Simulation summary

Compound & Symmetry & System & Method & Result \\
\hline
Ga$_{3}$CuAs$_{2}$Te$_{2}$ & P$\bar{4}$m2 & (001) slab, terminated by half a plane of Cu, with Te beneath & r²SCAN+rVV10 & vertical relaxation of surface copper (negative towards the centre of the slab) -1.21 Å \\
SnCdMg$_{2}$S$_{4}$ & R3m & using the Mg$_{2}$CdZnS$_{4}$ cell parameters & PET-MAD-S 1.6 (machine-learned potential) & minimum optical phonon frequency ω$_{min}$ at the Γ point (imaginary modes negative) 74.38 1/cm \\